DFT results

At the r²SCAN+rVV10 level, CaFe2O4-type La₂BaO₄ shows a volume of the unit cell (Z = 4) of 493.4 Å³.
According to r2SCAN meta-GGA, Zn₃Ba₄Ge₂₀ [#223] has a volume of the unit cell (54 atoms) of 1250 Å³.
At the rev-vdW-DF2 level, PtSiCSn [#160] shows a volume of the unit cell (hexagonal axes, Z = 6) of 393.5 Å³.
At the GFN1-xTB (tight binding) level, Al₄P₃Sb [#160] shows a volume of the unit cell (hexagonal axes) of 532.4 Å³, a number of formula units Z of 3 and a volume per atom of 22.18 Å³.
At the DFT (PBEsol) level, ordered Au₃Sn₀.₅Ge₀.₅ [#25] shows a volume of the unit cell (8 atoms) of 143.0 Å³ and a volume per atom of 17.88 Å³.
According to DFT-LDA, Cu₃Ag₂Ge [#166] has a volume of the unit cell (hexagonal axes) of 240.7 Å³, a number of atoms in the cell of 18 and a volume per atom of 13.37 Å³.
At the r2SCAN meta-GGA level, cesium cadmium orthophosphate [#147] shows a volume of the unit cell (14 atoms) of 256.2 Å³ and a volume per atom of 18.30 Å³.
At the SevenNet-0 (machine-learned potential) level, PbSi2N4 [I-42d] shows a volume of the unit cell (Z = 4) of 341.8 Å³.
At the HISS+SOC level, Au₃Pt [#12] shows a volume of the unit cell (Z = 2) of 133.4 Å³.
At the r2SCAN meta-GGA level, TiCd₂O₄ [#95] shows a volume of the unit cell of 368.0 Å³ and a number of formula units Z of 4.
At the DFT (PBE) level, Au₂Mn [#139] shows a volume of the unit cell (Z = 2) of 101.3 Å³.
According to MACE-MPA-0 (machine-learned potential), CdPbSrO₂ICl [#8] has a volume of the unit cell of 358.8 Å³ and a number of atoms in the cell of 14.
At the PET-OMat-S (machine-learned potential) level, Ag₂NiRu [#123] shows a volume of the unit cell (4 atoms) of 59.85 Å³ and a volume per atom of 14.96 Å³.
At the PET-MAD-S 1.6+D3(BJ) (machine-learned potential) level, CsPb2F5 [I4/mmm] shows a volume of the unit cell of 305.3 Å³, a number of formula units Z of 2 and a volume per atom of 19.08 Å³.
At the r2SCAN meta-GGA level, MoRh2 [P63/mmc] shows a volume of the unit cell (Z = 2) of 87.09 Å³.
At the WC level, Li2PdSb [F-43m] shows a volume of the unit cell (16 atoms) of 253.0 Å³.